First-principles data

According to r2SCAN meta-GGA, Bi$_{2}$O$_{3}$ (Pc, #7) has an E$_{form}$ of -1.19 eV per atom. As measured, Bi2O3 (P21/c) has a formation enthalpy of -584 kJ/mol. At the DFT (PBEsol) level, ScCu$_{2}$Au$_{2}$Sn (Imm2, #44) (remark: doubtful: the cell and its end members may not have kept one structure) shows a mixing energy relative to ScCu$_{4}$Sn and ScAu$_{4}$Sn in the F-43m structure of -43.29 meV per atom. At the r2SCAN meta-GGA level, Ba$_{2}$Pt$_{4}$GaSb$_{3}$ (P-4m2, #115) shows a volume of 23.5 Å3/atom. At the r2SCAN+rVV10 with HSE06 band edges level, an argon(111) (Fm-3m)/yttrium iodide (0001) (R-3) junction shows a valence-band edge of the film above that of the substrate of -4.24 eV and a conduction-band edge of the film above that of the substrate of 2.79 eV. According to r2SCAN+rVV10 with HSE06 band edges, a zirconium nitride iodide/gallium(II) sulfide van der Waals heterostructure (remark: this method failed a lab check: barrier for holes) has a valence-band edge of the bottom layer above that of the top layer of -1.44 eV. According to anisotropic Eliashberg theory in r2SCAN, LaRuRh$_{2}$Si$_{2}$ (Imma, #74) (spin-orbit: if heavy) has an anisotropic Migdal–Eliashberg critical temperature T$_{c}$ (r²SCAN, SOC-corrected where applicable) of 0.8 K. According to r2SCAN meta-GGA, AlGe (Cmcm, #63) has a mass density of 4.21 g/cm3, an energy relative to competing phases of 17 meV per atom, a cohesive energy of 3.72 eV per atom and a Fermi-level density of states of 0.20 per eV per atom. According to PBE0, Nb replacing Hf adjacent to a Hf-site vacancy in monoclinic HfO$_{2}$ (remark: the host may rearrange around Nb_Hf–v_Hf(+1); Nb_Hf–v_Hf can rearrange into a lower defect) has an ε(+/3-) − E$_{v}$ of 2.18 eV. According to r2SCAN+rVV10, C$_{12}$H$_{15}$ClFN (P2$_{1}$, #4) has a ⟨q$_{Bader}$⟩(N) of -1.10 e, a ⟨q$_{Bader}$⟩(Cl) of -0.75 e and a ⟨q$_{Bader}$⟩(F) of -0.69 e. According to r2SCAN meta-GGA, MgB$_{2}$O$_{4}$ (Pbcn, #60) (T = 600 K) has a median heat-carrier speed in the least thermally conductive direction of 2.5 km/s and a median lifetime of heat-carrying phonons along the direction of lowest thermal conductivity of 1.1 ps. At the r2SCAN meta-GGA level, Pd$_{3}$S$_{8}$ (R-3, #148) shows a Re(ε) at 633 nm of -3.5 and an imaginary part of the dielectric function at 633 nm of 5.4. According to r2SCAN meta-GGA, YCu$_{3}$Zn (I4mm, #107) has a shortest Cu–Zn bond length of 2.42 Å, a shortest Cu–Cu distance of 2.43 Å and a shortest Y–Cu bond length of 2.96 Å. At the r2SCAN meta-GGA level, LaPdGe$_{2}$Si (I4mm, #107) shows a B$_{0}$ of 102 GPa. At the DD-r2SCANH with spin-orbit coupling level, HgHfF6 (R-3) shows an E$_{g}$^dir − E$_{g}$ (DD-r2SCANH) of 0.62 eV. At the RPBE level, a (01-11)-oriented surface of hexagonal La$_{2}$O$_{3}$ shows a RPBE-calculated hydrogen adsorption energy ΔE_H* of 1.14 eV. According to r2SCAN+rVV10 with HSE06 band edges, an indium niobate (110) (P2/c)/InGaAs$_{2}$(100) (P-4m2) [zincblende (110)] junction has a valence-band edge of the film above that of the substrate of -2.94 eV and a conduction-band edge of the film above that of the substrate of 1.37 eV.